formula	space group	theory	electron count per formula unit in the interstitial region
Ti<sub>5</sub>Al intermetallic	P-62m	r²SCAN	0.02
Sc<sub>12</sub>Ni<sub>6</sub>Sn intermetallic	Im-3	r²SCAN	0.93
Ca<sub>6</sub>Si<sub>2</sub>O	Fm-3m	r²SCAN	0.98
Y<sub>5</sub>Pt<sub>3</sub> intermetallic	P6<sub>3</sub>/mcm	r²SCAN	0.25
Y<sub>8</sub>CP<sub>3</sub>S<sub>3</sub>	R-3m	r²SCAN	0.03
Y5Pd2Ag	I4/mcm	r²SCAN	0.12